With ensemble Monte Carlo (on r2SCAN's valleys corrected by HSE06, with an input set by hand), we obtain for MgCd2Se3 (space group Imm2) (bands: hse06, direction: fastest, kelvin: 300, field: 100, length: 50, height: 1.15) (remark: with an input chosen by hand) a maximum drift velocity of electrons of 1.74 10⁷ cm/s, a field at which electrons reach 90% of their maximum velocity of 31 kV/cm, a field at the electrons' peak velocity of 40 kV/cm, a fall of the electrons' velocity between the field of its maximum and twice that field of 33 %, a drift velocity of electrons at 100 kV/cm of 1.02 10⁷ cm/s and a mean energy of electrons at 100 kV/cm of 1.011 eV. With ensemble Monte Carlo (on r2SCAN's valleys corrected by HSE06, with an input set by hand), we obtain for ZnBeS2 (space group Cm, monoclinic) (bands: hse06, direction: fastest, kelvin: 300, field: 100, length: 50, mass: 0.23, alpha: 1.16) (remark: with an input chosen by hand) a maximum drift velocity of electrons of 1.55 10⁷ cm/s, a field at which electrons reach 90% of their maximum velocity of 130 kV/cm, a fall of the electrons' velocity between the field of its maximum and twice that field of 14 %, a drift velocity of electrons at 100 kV/cm of 1.27 10⁷ cm/s, a mean energy of electrons at 100 kV/cm of 0.077 eV and a mean velocity of electrons over their first 50 nm at 100 kV/cm of 1.20 10⁷ cm/s. With ensemble Monte Carlo (on r2SCAN's valleys corrected by HSE06), we obtain for AgZn2BO4 (space group I-42m) (remark: still rising where the simulation ends) a maximum drift velocity of electrons of 2.55 10⁷ cm/s. Calculations on YInSe3 (space group R3m, rhombohedral) (bands: hse06, direction: fastest, kelvin: 300, field: 100, length: 50, height: 0.3) with ensemble Monte Carlo (on r2SCAN's valleys corrected by HSE06, with an input set by hand) (remark: with an input chosen by hand) yield a maximum drift velocity of electrons of 0.99 10⁷ cm/s, a field at which electrons reach 90% of their maximum velocity of 31 kV/cm, a field at the electrons' peak velocity of 42 kV/cm, a fall of the electrons' velocity between the field of its maximum and twice that field of 31 %, a drift velocity of electrons at 100 kV/cm of 0.61 10⁷ cm/s and a mean energy of electrons at 100 kV/cm of 0.316 eV. With ensemble Monte Carlo (on r2SCAN's valleys corrected by HSE06), we obtain for CuSc5S8 (space group F-43m, cubic) a maximum drift velocity of electrons of 0.945 10⁷ cm/s, a field at which electrons reach 90% of their maximum velocity of 180 kV/cm, an electron mobility along the field by Monte Carlo of 110 cm²/(V s), a mean energy of electrons at 100 kV/cm of 0.063 eV, a mean velocity of electrons over their first 50 nm at 100 kV/cm of 0.63 10⁷ cm/s and a drift velocity of electrons at 100 kV/cm of 0.65 10⁷ cm/s.